Computed values

formula	symmetry	system	theory	median mean free path of heat carriers [nm]	v_median of heat-carrying phonons [km/s]	median τ of heat-carrying phonons [ps]
Be₃Mn₄Ge₃O₁₂S	P4̄3n	calculated at 300 K	r2SCAN+U	160	3.1	36
CaPdTeO₆	P3̄1c	calculated at 300 K	r2SCAN	42	3.0	13
Fe3B7O13Cl	R3c	at 600 K	r2SCAN+U	45	4.2	7.8
samarium erbium sulfide (SmEr₃S₆)	P2₁/m	calculated at 600 K	r2SCAN	17	2.2	7.9
tritin tetroxide	Pbam	calculated at 300 K	r2SCAN	35	2.3	13
barium indium arsenide (BaIn₂As₂)	P2/m	calculated at 300 K	r2SCAN+rVV10	37	1.8	21
InGeSe	R3̄m	calculated at 300 K	r2SCAN+rVV10	94	1.8	55
Mo₂Te₃Se	P3m1	calculated at 300 K	r2SCAN+rVV10	100	2.3	34
Sr₂Ga₂SiO₇	P2₁	calculated at 600 K	r2SCAN	19	3.0	5.5
CaSF	Cmce	calculated at 600 K	r2SCAN	4.2	3.2	1.1
CaRh2O4	Fd-3m	at 600 K	r2SCAN	33	3.1	9.1
Ba2MgBiAs	Cmc21	at 300 K	r2SCAN+rVV10	27	1.5	17
praseodymium pentaphosphide	P2₁/m	calculated at 600 K	r2SCAN	27	2.8	8.4
LaY3Se6	P21/m	at 300 K	r2SCAN+rVV10	22	2.1	11
cobalt aluminum oxide (Co₂AlO₄)	Imma	calculated at 300 K	r2SCAN+U	130	4.3	28
Mg2ScCr3S8	R-3m	at 300 K	r2SCAN	150	3.3	36
LaYS3	P21/m	at 600 K	r2SCAN	9.3	2.3	3.7
scandium tin fluoride (ScSnF₇)	P2₁/c	calculated at 300 K	r2SCAN	8.9	2.7	3.2
copper zinc oxide (Cu₂ZnO₄)	I4₁/a	calculated at 300 K	r2SCAN	52	3.0	13
kagome Fe₃Sn₂	-	calculated at 600 K	r2SCAN	2.2	1.8	1.2
Ag2GeO3	P212121	at 300 K	r2SCAN	11	1.5	6.5
yttrium cobalt chromium oxide (Y₄CoCr₃O₁₂)	P1̄	calculated at 600 K	r2SCAN+U	28	3.8	6.3
Ba3ZnB5O10(PO4)	Pmn21	at 300 K	r2SCAN	13	2.3	4.8
manganese cobalt germanide (MnCoGe)	P3m1	calculated at 300 K	r2SCAN	11	2.7	4.1
zinc hexafluorotitanate	R3̄	calculated at 300 K	r2SCAN	9.0	2.7	3.3
nickel scandium tantalum oxide (Ni₂ScTaO₆)	R3	calculated at 600 K	r2SCAN+U	35	3.3	7.4
Sr₅Ge₂N₆	C2/c	calculated at 300 K	r2SCAN	1.9	1.5	1.4
D022 NbPd₃	I4/mmm	calculated at 300 K	r2SCAN	15	2.0	8.6
Cs3MnO3	P-1	at 300 K	r2SCAN+U	5.5	1.5	4.0
sodium iron sulfide (Na₃FeS₃)	P2₁/c	calculated at 300 K	r2SCAN	10	2.2	4.2
Al₃BC₃	P6₃cm	calculated at 600 K	r2SCAN	110	5.6	19
BaCo3O6	C2/m	at 300 K	r2SCAN+U	29	4.4	6.5